Simulation summary

GGA-PBEsol predicts that MgCd2Te3 (Cc) has a ΔH_f of -0.52 eV per atom.